First-principles data

Crystal	Symmetry	Method	Result
Y4Rh3Pt	P4/mmm, tetragonal	PET-MAD-S 1.6 (machine-learned potential)	G_H 37.31 GPa; Young's modulus (Voigt–Reuss–Hill average) 99.71 GPa; c11 151.2 GPa; c12 76.83 GPa; c13 75.96 GPa; c33 152.4 GPa
Co2PtPd8	C2/m	MACE-MPA-0 (machine-learned potential)	G_H 62.31 GPa; Young's modulus (Voigt–Reuss–Hill average) 166.9 GPa; isotropic Poisson ratio (VRH) 0.340; longitudinal sound velocity v_l (polycrystalline) 4.638 km s⁻¹; shear sound speed (polycrystalline) 2.285 km s⁻¹; θ_D from elastic constants 311.6 K